| Compound | Symmetry | Functional | Result |
|---|---|---|---|
| Ga<sub>2</sub>LaSi<sub>2</sub> | #164 | PET-OMat-S (machine-learned potential) | volume of the unit cell 110.6 Å³; number of formula units Z 1; volume per atom 22.12 Å³ |
| NaMnAs | P4/nmm | r2SCAN+rVV10 | volume of the unit cell (6 atoms) 120.9 Å³; volume per atom 20.15 Å³ |
| GaNiNaF<sub>6</sub> | #163 | r2SCAN+U | volume of the unit cell (Z = 2) 222.3 Å³; volume per atom 12.35 Å³ |
| SnPb | #166 | PET-OMat-S (machine-learned potential) | volume of the unit cell (hexagonal axes, 24 atoms) 964.5 Å³ |
| RbAsCl<sub>6</sub> | #166 | r2SCAN+rVV10 | volume of the unit cell (hexagonal axes, Z = 3) 636.5 Å³ |
| HoErCF2 | P3m1 | DFT-r2SCAN | volume of the unit cell (5 atoms) 70.80 Å³ |
| PbAlHf<sub>4</sub> | #97 | optB88-vdW | volume of the unit cell 260.1 Å³; number of formula units Z 2 |
| VCuNaN<sub>2</sub> | #115 | PET-OMat-S (machine-learned potential) | volume of the unit cell 68.31 Å³; number of formula units Z 1 |